Calculated properties

Ga2O6Sr3 in I4/mmm by HSE06+D3 → net magnetic moment μ 0.00 μB per atom
La3O in P63/mcm by r2SCAN → net magnetic moment μ 0.05 μB per atom
Ce2CuRuSi2 in P-4m2, +0.75% biaxial strain in the (001) plane by r2SCAN → net magnetic moment μ 0.44 μB per atom
CrGaO4Zn in Imma by r2SCAN+U → net magnetic moment μ 0.00 μB per atom
N4TiZr2 in Fd-3m by r2SCAN → net magnetic moment μ 0.00 μB per atom
MnNiV2O7 in C2, -4.5% uniaxial strain along [001], other dimensions held by HSE06 (remark: not the ground state; doubtful: it relaxed to a cell whose proportions differ from the given one's by over 8%) → net magnetic moment μ 0.64 μB per atom
Ge2MgO5 in Pbam by r2SCAN → net magnetic moment μ 0.00 μB per atom
MnNiSn in P63/mmc, on the lattice of MnNiGe by HSE06 → net magnetic moment μ 1.20 μB per atom
gaspéite (CNiO3) by rVV10 (remark: in its own antiferromagnetic order) → net magnetic moment μ 0.00 μB per atom
naldrettite (Pd2Sb) by r2SCAN → net magnetic moment μ 0.00 μB per atom
CoN2Ti4 in Cmcm by r2SCAN → net magnetic moment μ 0.00 μB per atom
PbS in Cmcm by HSE06+D3 → net magnetic moment μ 0.00 μB per atom